First-principles data

Within an estimate of Ce³⁺'s light (r2SCAN+U ΔSCF and a learned potential's force constants, scaled to measurement), double perovskite CaBa2TeO6 is found to have an estimated Eem (Ce³⁺, 5d→4f) of 3.11 eV.
GdLi3I3Br3 in Cm was studied in an estimate of Ce³⁺'s light (r2SCAN+U ΔSCF and a learned potential's force constants, scaled to measurement), where its estimated Eem (Ce³⁺, 5d→4f) equals 3.12 eV.